When RhCuSn4 [No. 141] is calculated with r²SCAN, the N(EF) is 0.33 per eV per atom.
We ran r²SCAN+rVV10 on InSI [R3m] and found that its bulk modulus K is 28 GPa.
We ran r²SCAN+D3(BJ)-ATM on GaAlNAs [P3m1] (at 3 GPa) (remark: doubtful) and found that its ρλ product along [001] is 98.53 10⁻¹⁶ Ω m².
When Mo4GaSnC2 [No. 187] is calculated with r²SCAN, the hyperbolic window width is 0.00 eV and the average interband contribution to Im(ε) in the 800–2500 nm range is 37.
We ran r²SCAN+U+rVV10 on CsCa3Cu4Cl12 [No. 155] and found that its magnetization M is 0.05 μB per atom.
When Nb4MnRh5 [P4/mmm] is calculated with r²SCAN, the formation enthalpy is -0.45 eV atom⁻¹.
We ran r²SCAN on Hf3Re2Tl [No. 123] and found that its mean atomic volume is 19.1 A^3/atom.
We ran r²SCAN on CsYBe2F8 [No. 155] and found that its energy above the hull (EAH) is 55 meV atom⁻¹, its cohesive energy is 5.36 eV atom⁻¹ and its mass per unit volume is 3.36 g/cc.
We ran r²SCAN+rVV10 shifted to the HSE06 gap on CaLaAgTe2Se [No. 63] and found that its computed absorption threshold measured from the band-gap energy is 0.53 eV, its direct absorption onset at α = 10 μm⁻¹ is 2.64 eV, its optical absorption coefficient for vertical transitions at a wavelength of 589 nm is 2.4 per μm and its ideal PCE at 0.5 μm absorber thickness (direct transitions only) is 16.6 %.
We ran r²SCAN on LiMoO2(AsO4) [No. 33] and found that its stiffness coefficient c11 is 153 GPa, its stiffness coefficient c12 is 49.5 GPa, its stiffness coefficient c13 is 39.9 GPa, its stiffness coefficient c22 is 139 GPa, its stiffness coefficient c23 is 36.8 GPa and its stiffness coefficient c33 is 130 GPa.
We ran PBEsol on Eu2Cu2In [No. 71] and found that its density of electronic states g(E) within roughly 0.2 eV on either side of the Fermi level is 1.347 states/eV per atom, its spin polarization near the Fermi level is 56.79 %, its G_VRH is 25.10 GPa, its E_VRH is 65.47 GPa, its largest atomic spin magnetic moment is 6.763 Bohr magnetons and its VRH Poisson's ratio is 0.304.
We ran HSE06 + spin-orbit coupling on Bi2Se2S [Immm] and found that its σ/τ at zero doping and T = 300 K is 0.20 ×10¹⁸ per Ω m s, its σ/τ at zero doping and T = 600 K is 1.7 ×10¹⁸ per Ω m s and its σ/τ at zero doping and T = 900 K is 5.1 ×10¹⁸ per Ω m s.
We ran r²SCAN on HfTaAl2 [P4/mmm] and found that its ⟨V_Bader⟩(Hf) is 15.7 Å^3, its ⟨V_Bader⟩(Ta) is 22.0 Å^3 and its ⟨V_Bader⟩(Al) is 16.1 Å^3.
We ran r²SCAN with HSE06 band edges on Pb replacing Bi in Bi14O16(SeO4)5 [No. 5] (4c (0.24, 0, 0.82)) (remark: further charges may be stable) and found that its number of unpaired electrons (q = +2) is 1 and its number of unpaired electrons (q = -1) is 0.00.
We ran r²SCAN on Ti2Ni2Al [No. 136] and found that its average QTAIM charge of Ti is 1.36 e, its average QTAIM charge of Ni is -1.64 e and its average QTAIM charge of Al is 0.55 e.
When Cr2RuC [R3m] is calculated with r²SCAN, the N(EF) is 0.73 per eV per atom.
We ran PBEsol on the (010) surface of Ba2ThCu2Se5 [C2/m] (4.2 Å film) and found that its surface ionisation energy is 4.43 eV.
When Ca2SiO4 [No. 15] is calculated with r²SCAN, the Si-site Vzz is -2.14 ×10²¹ V/m² and the asymmetry parameter of the electric field gradient at Si is 0.90.
We ran r²SCAN on Ti2Ru3Sb2 [No. 160] and found that its max. EO coefficient rij is 1.11 pm/V, its max. electro-optic FOM (n³r) is 130 pm/V and its highest n³r normalized by the relative permittivity in the field direction is 2.84 pm/V.
We ran r²SCAN+rVV10 on Mo2SBr2 [No. 63] and found that its distance between the nearest molybdenum and sulfur atoms is 2.40 angstrom and its distance between the nearest molybdenum and bromine atoms is 2.63 angstrom.
When RbPbVO5 [No. 15] is calculated with r²SCAN, the average QTAIM charge of Rb is 0.87 e, the average QTAIM charge of Pb is 2.21 e, the average QTAIM charge of V is 2.27 e and the average QTAIM charge of O is -1.07 e.
When TlAlBr4 [No. 13] is calculated with r²SCAN shifted to the HSE06 gap + spin-orbit coupling, the long-wavelength refractive index is 1.90, the ε∞ is 3.60, the refractive index n (λ = 589 nm) is 1.95, the Δn (long-wavelength limit) is 0.037, the birefringence at 589 nm is 0.042 and the Abbe number Vd is 24.
We ran PBEsol on Nb4Al2CN [No. 162] and found that its formation enthalpy is -0.73 eV atom⁻¹.
We ran r²SCAN on TmCuTe2 [No. 156] and found that its clamped-ion permittivity ε∞ computed with the r2SCAN functional is 10.44.
We ran SevenNet-0 (machine-learned potential) on Mn2CrSiS6 [No. 146] and found that its formation enthalpy is -0.52 eV atom⁻¹.
When Rb4Li2BiSb [No. 38] is calculated with r²SCAN, the frequency of the lowest Γ-point optical mode (negative values denote imaginary frequencies) is 42.50 cm-1.
We ran r²SCAN on CdSnGeO5 [No. 15] and found that its mean atomic volume is 12.7 A^3/atom.
We ran r²SCAN on the (110) surface of Sr3Tl5 [Cmcm] (ending in Tl over Sr) and found that its mean in-plane tensile surface stress is 0.2 N/m.
When Zr12InSn3 [No. 123] is calculated with r²SCAN, the zirconium 4d occupation number per atom is 3.1, the occupied Zr 4d band centre relative to EF is -1.59 eV, the indium 5s occupation number per atom is 1.1, the occupied In 5s band centre relative to EF is -6.41 eV, the indium 5p occupation number per atom is 2.5 and the occupied In 5p band centre relative to EF is -2.41 eV.
We ran r²SCAN on Ca2PtAuAl4 [Amm2] and found that its small-sphere absorption in water over the 400–700 nm range is 17 μm²/μm³ and its small-sphere absorption in water over the 700–1350 nm range is 7.4 μm²/μm³.
We ran PBEsol with the coupling to phonons on Ra3ThHg4 [P4/mmm] and found that its Sommerfeld coefficient is 18.22 mJ/(mol K²).
We ran r²SCAN on ordered Mg0.625Zn0.375 [No. 65] and found that its interband part of Im ε(ω) at a photon energy of 3 eV is 5.2 and its interband part of Im ε(ω) at a photon energy of 5 eV is 0.95.